Calculated properties

cubic Fe$_{11}$Si$_5$ in Pm$\bar{3}$m, no. 221
functional: r2SCAN
DOS within ~0.4 eV of E$_F$: 0.720 states/eV per atom
spin polarization near E$_F$: -10.95 %
maximum local spin moment: 2.828 μ_B